Calculated properties

## ZnCoAl4O8 (F-43m)
r2SCAN+U results
modulus of rigidity: 105 GPa
Young's modulus of elasticity: 270 GPa
Poisson ratio (ν): 0.29
mass density: 4.51 g/cm3
bulk modulus: 212 GPa
universal anisotropy: 0.79

## Nb-Sn compound Nb2Sn (I4/mmm, tetragonal), (110) surface plane
RPBE results
DFT (RPBE) adsorption energy for H*: -0.69 eV

## barium ditelluride (I4/mcm, tetragonal)
r2SCAN+SOC results
remark: The undoped crystal's own electrons and holes change the coefficient by 10 μV/K or more up to 10¹⁸ per cm³ at 600 K and up to 10¹⁹ at 900 K, and the second set's often at heavier doping and lower temperature too. Those values hang on the gap, and on giving electrons and holes the same relaxation time. r2SCAN usually makes a gap too narrow. HSE06 gives these bands a gap of 1.06 eV
thermoelectric power of the undoped crystal at 600 K: -24 μV K⁻¹
thermoelectric power of the undoped crystal at 900 K: -21 μV K⁻¹

## ScSiTe3 (P-31m, trigonal), hydrogen in an interstitial position
DD-RSH-CAM results
(+1/-1) CTL above the VBM: 0.82 eV
(+1/-1) CTL below the CBM: 0.56 eV

## NbAs2 (20-1) (C2/m)/MgGeAs2 (110) (I-42d) interface
r2SCAN+rVV10 with HSE06 band edges results
remark: this method failed a lab check: a barrier's change between two metals on one substrate
n-type Schottky barrier: 0.817 eV
p-type Schottky barrier: 0.696 eV

## KNa(OH)2 (P21/m)
DFT (r2SCAN) results
compression modulus: 28 GPa

## BiB3O6 (Pca21), at 600 K
DFT (r2SCAN) results
frequency at which the normalised accumulated lattice thermal conductivity reaches 50%: 158 cm⁻¹
frequency at which the normalised accumulated lattice thermal conductivity reaches 90%: 628 cm⁻¹

## Ba-Ni-Al compound BaNi3Al2 (P6/mmm, hexagonal)
DFT (r2SCAN) results
ρ × λ (worst axis): 33.4 ×10⁻¹⁶ Ω m²

## platinum tin oxide PtSnO4 (I4_1md, tetragonal)
G₀W₀@r2SCAN results
calculated difference between the direct and fundamental G0W0 band gaps without excitonic effects: 0.04 eV

## calcium gold magnesium silicide CaAuMgSi2 (I-4m2, tetragonal)
DFT (LDA) results
average volume per atom: 18.5 Å^3/atom

## Re3S4Br (P2_1/c, monoclinic)
DFT (r2SCAN) results
C44: 28.8 GPa
C55: 13.1 GPa
C66: 18.2 GPa
C15: 1.0 GPa
C25: -2.7 GPa
C35: -6.4 GPa

## Mg-Rh-Pd-Au compound Mg4Rh2PdAu (R-3m, rhombohedral)
DFT (r2SCAN) results
compression modulus: 117 GPa